Simulation summary

Within r2SCAN meta-GGA, Ag$_2$Ga$_5$Al$_4$ (No. 12) is found to have an unscreened Drude plasma frequency ħω_p of 7.61 eV, a smallest principal value of unscreened ħω_p of 6.22 eV, an energy of the lowest plasmon mode of 13.09 eV, a quasi-static Q$_{LSPR}$ (−ε$_1$/ε$_2$) at 633 nm of 1.7, a solar absorptance α$_s$ (opaque) of 13 % and a luminous transmittance of a 10 nm thick film of 10 %.
Within HSE06 hybrid DFT, B$_3$P$_2$Sb (No. 156) is found to have a calculated band gap of 0.85 eV.
Within r2SCAN meta-GGA, PrFeSi (No. 129) is found to have a volume-specific absorption cross-section σ$_{abs}$/V of a small sphere in H₂O (400–700 nm) of 18 μm²/μm³ and a volume-specific absorption cross-section σ$_{abs}$/V of a small sphere in H₂O (700–1350 nm) of 7.0 μm²/μm³.
Li2RhGe2 (R-3m) was studied in r2SCAN meta-GGA, where its E$_{form}$ equals -0.49 eV per atom.
HgTl (No. 221) was studied in r2SCAN meta-GGA, where its E$_{form}$ equals -0.02 eV per atom.
Ca$_5$La (No. 189) was studied in r2SCAN meta-GGA, where its average atomic basin volume of calcium from Bader analysis equals 29.9 Å³ and its average atomic basin volume of lanthanum from Bader analysis equals 103.0 Å³.
Ba$_2$ZnTeO$_6$ (No. 225) was studied in r2SCAN meta-GGA, where its Frohlich constant for electrons equals 1.41, its polaron binding energy E$_{pol}$ (electron) equals 79 meV, its polaronic electron mass equals 0.31 mₑ, its dimensionless Fröhlich hole–phonon coupling constant equals 4.05, its polaron binding energy for holes equals 236 meV and its polaron-renormalised hole mass equals 5.8 mₑ.
Within r2SCAN meta-GGA, SnF4 (I4/mmm) is found to have a ΔE for F$_2$ release of 5.39 eV per molecule and a weight fraction released as F$_2$ in the first step of 9.8 %.
Within r2SCAN+rVV10, ordered Hf$_{0.75}$Ti$_{0.25}$Bi (No. 59) is found to have a resistivity × MFP, worst axis of 30.0 ×10⁻¹⁶ Ω m².
Within HSE06 hybrid DFT, ScCr(BO$_3$)$_2$ (No. 148) is found to have a largest sphere-integrated Cr moment magnitude of 2.50 Bohr magnetons.
A Br dopant on a Se site in Hf$_6$CoSe$_2$ (No. 157) (site fraction 1/6) was studied in HSE06 hybrid DFT, where its substitution energy E$_{sub}$ equals 2.62 eV.
The (101) surface of Li$_2$C$_2$N$_8$·2H$_2$O (No. 2) was studied in r2SCAN+rVV10, where its surface semilocal EA equals 2.70 eV and its surface ionisation energy I at the semilocal level equals 7.32 eV.